With r2SCAN with the gap of G₀W₀@r2SCAN, with independent particles, we obtain for TiOsIrAl (F-43m, no. 216) (gap: G0W0, wavelength: 365, period: 100, width: 30, height: 150) a n (film, λ = 365 nm) of 4.67 and an imaginary refractive index k of the film at 365 nm of 3.39.
Calculations on FePd15O16 (Fmmm, no. 69) (gap: HSE06, wavelength: 365, period: 100, width: 30, height: 150) with r2SCAN+U, with independent particles yield a n (film, λ = 365 nm) of 2.22 and an imaginary refractive index k of the film at 365 nm of 1.85.